Calculated properties

[r²SCAN and r²SCAN+rVV10] SrLaAgSe2S in Cmcm, no. 63: highest longitudinal-optic (LO) polar mode frequency = 256 1/cm
[SevenNet-l3i5 (machine-learned potential)] LuSeF in P4/nmm: formation energy = -2.8 eV atom⁻¹